DFT results

## thiospinel Rh₂FeS₄
DFT-r2SCAN results
unit-cell volume (56 atoms): 967.7 Å³

## ZrCaO₂I₂ (P4mm)
DFT (LDA) results
unit-cell volume (6 atoms): 127.3 Å³

## Cu₆Pt (R3̄m)
PET-OMAD-S (machine-learned potential) results
unit-cell volume (hexagonal axes, 21 atoms): 253.9 Å³

## Heusler SnCuRh₂ (Fm3̄m)
TM results
unit-cell volume (16 atoms): 231.5 Å³

## Mn₂LaSi₂C (P4/mmm)
DFT-r2SCAN results
unit-cell volume: 90.78 Å³
number of atoms in the cell: 6
volume per atom: 15.13 Å³

## L12 Pd₃Ti (Pm3̄m)
revTPSS results
unit-cell volume: 58.06 Å³
number of formula units Z: 1

## CoPtO₂ (R3̄m)
DFT-PBEsol results
unit-cell volume (hexagonal axes): 121.1 Å³
number of atoms in the cell: 12

## MgGaInO₄ (R3m)
PET-OMAD-S+D3(BJ) (machine-learned potential) results
unit-cell volume (hexagonal axes): 241.4 Å³
number of formula units Z: 3

## Sn₃MoAs₆ (C2/m)
r2SCAN+rVV10 results
unit-cell volume: 3539 Å³
number of atoms in the cell: 160

## LuYLa₂O₄Te₂ (Amm2)
B3PW91 results
unit-cell volume (20 atoms): 412.3 Å³
volume per atom: 20.61 Å³

## C₁₅H₁₇NO₄ (P1̄)
r2SCAN+rVV10 results
unit-cell volume (74 atoms): 630.5 Å³
volume per atom: 8.520 Å³

## Zr₂Ti₃SSe₉ (P3m1)
rev-vdW-DF2 results
unit-cell volume: 337.9 Å³
number of formula units Z: 1

## Si₂CSn (Pmn2₁)
DFT-r2SCAN results
unit-cell volume: 142.8 Å³
number of atoms in the cell: 8
volume per atom: 17.85 Å³

## Pr2CuIn (Fm-3m)
DFT-r2SCAN results
unit-cell volume (16 atoms): 435.2 Å³
volume per atom: 27.20 Å³

## AlTi₂B (P6₃/mmc)
WC results
unit-cell volume: 118.4 Å³
number of formula units Z: 2

## Pb₂BrF₃ (P3̄m1)
optB86b-vdW results
unit-cell volume: 115.0 Å³
number of formula units Z: 1
volume per atom: 19.16 Å³

## CoRh₂Nb (Ama2)
PET-OMat-S (machine-learned potential) results
unit-cell volume (Z = 4): 224.7 Å³

## Y2IrGe (P21/m)
DFT-r2SCAN results
unit-cell volume (8 atoms): 179.3 Å³

## Sn₂Ir₂Cd (P3̄m1)
MS0 results
unit-cell volume (5 atoms): 95.05 Å³

## SnAlAgTe₄ (I4̄)
DFT-r2SCAN results
unit-cell volume: 475.6 Å³
number of formula units Z: 2
volume per atom: 33.97 Å³

## Tl₃Fe (P4₂/mnm)
BEEF-vdW results
unit-cell volume: 429.1 Å³
number of formula units Z: 4

## BiRuSb (P2₁/c)
DFT-r2SCAN results
unit-cell volume (Z = 4): 273.4 Å³
volume per atom: 22.78 Å³

## Sn₂ZrPb₃O₉ (P4/mmm)
DFT-PBEsol results
unit-cell volume (Z = 1): 206.6 Å³

## Mg₂SiGeO₆ (Cm)
rigid-ion Morse (force field) results
unit-cell volume: 213.2 Å³
number of formula units Z: 2